DFT (r2SCAN) gives NbAu3 [P4/mmm] a colour CIELAB (L*) of 81, a colour CIELAB (a*) of -2, a colour CIELAB (b*) of 16 and a colour CIELAB (C*) of 17.
DFT (r2SCAN) predicts that a neutral missing Te atom in Al$_2$SiTe [I-42d, No. 122] has a change of the net moment by a vacancy of 0.00 μB.
r2SCAN with HSE06 band edges gives Mg on La's site in La3CuO2S3 [Pnma] (site 4c at 0.29 0.25 0.39, in the growth that favours it most) (remark: further charges may be stable) a formation energy with Fermi level at valence band top (charge 0) of 1.56 eV and a formation energy with Fermi level at valence band top (charge -1) of 1.68 eV.
derived from AMSET without the carriers' screening of phonons (r2SCAN's bands fitted to HSE06's, with spin-orbit coupling), and from the phonons' Boltzmann equation (r2SCAN+rVV10) predicts that ordered Mg$_{0.2}$Zn$_{0.8}$Se [I-4, No. 82] (temperature: 300) has a peak figure of merit with electrons at 600 K for the lattice scaled from 300 K of 0.0389.